DFT results

formula & symmetry & method & remark & total spin moment [μB/formula unit] \\
\hline
monoclinic Sc2SbFeO6 & Cm & DFT-LDA & another spin order may be lower & 5.0 \\
K2NiF4-type potassium tetrafluorozincate & - & rev-vdW-DF2 & - & 0.00 \\
tetragonal YMn2As2 & I4/mmm & r2SCAN meta-GGA & - & 0.00 \\
monoclinic HgSCN & C2/m & r²SCAN+D4 & - & 0.00 \\
orthorhombic OsOF3 & Aem2 & r2SCAN meta-GGA & - & 0.00 \\
hexagonal Ba2(NO3)(OH)3 & P-62m & DFT (PBE) & - & 0.00 \\
cubic CeGa & Pm-3m & DFT-LDA & another spin order may be lower & 0.59 \\
SrCdFe2O6 & P21 & r2SCAN meta-GGA & - & 0.00 \\
tetragonal V5Ge3 & I4/mcm & PBE+D3 & - & 0.00 \\
monoclinic HgPtF6 & C2/m & r2SCAN meta-GGA & - & 0.00 \\
Mn2CoIn & F-43m & DFT-LDA & doubtful; another spin order may be lower & 2.00 \\
hexagonal ScTa3O6 & P6_3/mcm & r2SCAN meta-GGA & - & 0.00 \\